Simulation summary

FeCr2S4 in P-3m1 | r2SCAN | conventional cell volume: 244.3 Å³ | number of formula units Z: 2
Rh$_3$RuO$_8$ in Immm | r2SCAN | conventional cell volume: 249.1 Å³ | number of atoms in the cell: 24
B2 CoAl in Pm-3m | PBEsol | unit cell volume: 22.43 Å³ | number of formula units Z: 1
ZnSiP2 in Pna21 | r2SCAN | volume of the conventional unit cell: 302.4 Å³ | number of formula units Z: 4
Ga$_2$O$_3$ (gallium(III) oxide) in R$\bar{3}$ | PBEsol | volume of the unit cell (hexagonal axes): 306.0 Å³ | number of atoms in the cell: 30
AgGa$_3$Te$_5$ in P1 | HSE06 | cell volume V: 281.8 Å³ | number of atoms in the cell: 9
ordered RbNaSe$_{0.5}$S$_{0.5}$ in P4mm | r2SCAN+rVV10 | cell volume V: 172.7 Å³ | number of atoms in the cell: 6
Gd$_3$Pd$_2$Ni$_{11}$B$_2$ in Cmmm | PBE+U | cell volume V: 488.9 Å³ | number of formula units Z: 2
ordered CuGa$_{0.5}$Al$_{0.5}$O$_2$ in P$\bar{3}$m1 | LDA | unit cell volume: 81.40 Å³ | number of atoms in the cell: 8
PrClF2 in R-3m | r2SCAN+rVV10 | unit cell volume (hexagonal axes): 434.9 Å³ | number of atoms in the cell: 24 | volume per atom: 18.12 Å³
IrCuZn2 in I4/mmm | r2SCAN | unit cell volume (8 atoms): 104.7 Å³
ordered BaHf$_{0.25}$Zr$_{0.75}$O$_3$ in Im$\bar{3}$m | PET-OMAD-S (machine-learned potential) | unit-cell volume (40 atoms): 582.3 Å³ | volume per atom: 14.56 Å³